Computed values

* cubic BaF2(110) on a tetragonal CdZnTe2(100) [zincblende (110)] substrate: r2SCAN+rVV10 work of separation 0.589 J/m², shortest distance across 2.03 Å, interface dipole -1.64 eV
* cubic CaO(100) on a tetragonal Ba3SiO5(110) substrate: r2SCAN+rVV10 work of separation 0.78 J/m², shortest distance across 2.31 Å, interface dipole 0.48 eV
* Fm-3m Ar(100) on P-3m1 MgAl2C2(10-11): r2SCAN+rVV10 work of separation 0.117 J/m², shortest distance across 3.32 Å, interface dipole -0.420 eV
* Immm Ti3B4(001) on Fm-3m Cu(111): r2SCAN+rVV10 work of separation 3.17 J/m², shortest distance across 2.43 Å, contact potential -1.12 eV